With r²SCAN+rVV10, we obtain for SrLaCu2Sb2 (space group P-3m1) a bulk modulus of 66 GPa.